Simulation summary

phonons alone in r²SCAN, at 300 K run on orthorhombic Cu2Ge in Pnma finished: electron λ_mfp (300 K, r2SCAN) = 7.3 nm